Computed values

Pt₄Cu₅Al [P1̄] by DFT (r2SCAN) -> volume of the unit cell (Z = 1) 132.3 Å³
MgBe₆N₄ [P3̄m1] by DFT (r2SCAN) -> volume of the unit cell 83.27 Å³, number of atoms in the cell 11